Compound & Symmetry & Theory & Remark & Result & observed \\
\hline
BaCaHgSb$_2$ & No. 36 & r²SCAN+rVV10 & - & distance to the convex hull 0.0 meV atom⁻¹; E$_{coh}$ 3.16 eV per atom; theoretical density 6.34 g/cm3; heat of formation with spin-orbit effects included -1.020 eV per atom & - \\
α-ThCl$_4$ & - & r²SCAN+rVV10 & - & ab-plane hole mass 1.8 mₑ; c-axis hole mass m$_h$,c 0.44 mₑ & - \\
1T-PtS$_2$ & No. 164 & r²SCAN+rVV10 & - & calculated E$_g$ 0.8 eV & band gap 0.95 eV \\
CaSnO$_2$S & No. 99 & r2SCAN & doubtful & direction-averaged hole mass m$_h$ (harmonic mean) 1.173 mₑ & - \\